First-principles data

According to PET-MAD, anharmonic (SCPH), at 300 K, on a structure that the potential relaxed and DFT didn't, Na2SbAsSe4 [P1] (temperature: 300) has a SCPH atomic volume at 300 K using a machine learning interatomic potential of 28.18 Å^3/atom and a SCPH vibrational entropy S_vib at 300 K (MLIP) of 330.4 J/(mol K).
At the PET-OMAD, anharmonic (SCPH), at 300 K (on a structure that the potential relaxed and DFT didn't) level, Ag2CaCdI6 [R-3] (temperature: 300) shows a SCPH atomic volume at 300 K using a machine learning interatomic potential of 34.17 Å^3/atom and a SCPH vibrational entropy S_vib at 300 K (MLIP) of 532 J/(mol K).
At the PET-OMAD, anharmonic (SCPH), at 300 K, on a structure that the potential relaxed and DFT didn't level, Y2O2Se [P-3m1] (temperature: 300) shows a SCPH atomic volume at 300 K using a machine learning interatomic potential of 17.03 Å^3/atom and a SCPH vibrational entropy S_vib at 300 K (MLIP) of 124.0 J/(mol K).
At the PET-OMAD, anharmonic (SCPH), at 300 K (on a structure that the potential relaxed and DFT didn't) level, CsN3 [I4/mcm] (temperature: 300) shows a SCPH atomic volume at 300 K using a machine learning interatomic potential of 21.83 Å^3/atom and a SCPH vibrational entropy S_vib at 300 K (MLIP) of 127.6 J/(mol K). Experimentally, CsN3 (tetragonal, I4/mcm) has a standard entropy of 134 J/(mol K).
At the PET-MAD, anharmonic (SCPH), at 300 K, on a structure that the potential relaxed and DFT didn't level, ScGa3O3N2 [P63/mmc] (temperature: 300) shows a SCPH atomic volume at 300 K using a machine learning interatomic potential of 11.37 Å^3/atom and a SCPH vibrational entropy S_vib at 300 K (MLIP) of 152.1 J/(mol K).
At the PET-OMAD, anharmonic (SCPH), at 300 K (on a structure that the potential relaxed and DFT didn't) level, KCaF3 [R-3c] (temperature: 300) shows a SCPH atomic volume at 300 K using a machine learning interatomic potential of 16.94 Å^3/atom and a SCPH vibrational entropy S_vib at 300 K (MLIP) of 158.0 J/(mol K).
According to PET-OMAD, anharmonic (SCPH), at 300 K (on a structure that the potential relaxed and DFT didn't), LiCd4P3 [R3m] (temperature: 300) has a SCPH atomic volume at 300 K using a machine learning interatomic potential of 21.41 Å^3/atom and a SCPH vibrational entropy S_vib at 300 K (MLIP) of 304.8 J/(mol K).
According to PET-MAD, anharmonic (SCPH), at 300 K (on a structure that the potential relaxed and DFT didn't), NaPd2H2 [P-3m1] (temperature: 300) has a SCPH atomic volume at 300 K using a machine learning interatomic potential of 11.61 Å^3/atom and a SCPH vibrational entropy S_vib at 300 K (MLIP) of 126.0 J/(mol K).
According to PET-MAD, anharmonic (SCPH), at 300 K, on a structure that the potential relaxed and DFT didn't, Rb3LaF6 [R3] (temperature: 300) has a SCPH atomic volume at 300 K using a machine learning interatomic potential of 23.03 Å^3/atom and a SCPH vibrational entropy S_vib at 300 K (MLIP) of 390 J/(mol K).
According to PET-OMAD, anharmonic (SCPH), at 300 K (on a structure that the potential relaxed and DFT didn't), LiBaI3 [Cmcm] (temperature: 300) has a SCPH atomic volume at 300 K using a machine learning interatomic potential of 36.03 Å^3/atom and a SCPH vibrational entropy S_vib at 300 K (MLIP) of 250.5 J/(mol K).
According to PET-OMAD, anharmonic (SCPH), at 300 K (on a structure that the potential relaxed and DFT didn't), Cs2AgF3 [Immm] (temperature: 300) has a SCPH atomic volume at 300 K using a machine learning interatomic potential of 23.41 Å^3/atom and a SCPH vibrational entropy S_vib at 300 K (MLIP) of 264.6 J/(mol K).
According to PET-OMat, anharmonic (SCPH), at 300 K, on a structure that the potential relaxed and DFT didn't, LaTh4Ni4 [Immm] (temperature: 300) has a SCPH atomic volume at 300 K using a machine learning interatomic potential of 23.70 Å^3/atom and a SCPH vibrational entropy S_vib at 300 K (MLIP) of 433.8 J/(mol K).
At the PET-MAD, anharmonic (SCPH), at 300 K, on a structure that the potential relaxed and DFT didn't level, La2Cu3InP4 [Pm] (temperature: 300) shows a SCPH atomic volume at 300 K using a machine learning interatomic potential of 20.48 Å^3/atom and a SCPH vibrational entropy S_vib at 300 K (MLIP) of 357 J/(mol K).
According to PET-OMAD, anharmonic (SCPH), at 300 K, on a structure that the potential relaxed and DFT didn't, RbSbTe2 [R-3m] (temperature: 300) has a SCPH atomic volume at 300 K using a machine learning interatomic potential of 37.27 Å^3/atom and a SCPH vibrational entropy S_vib at 300 K (MLIP) of 204.8 J/(mol K).